According to r2SCAN+U, Fe1 Na1 O2 (P4_12_12, tetragonal) (T = 300 K) has a frequency below which heat is carried (50%) of 50 cm-1 and a frequency below which heat is carried (90%) of 160 cm-1.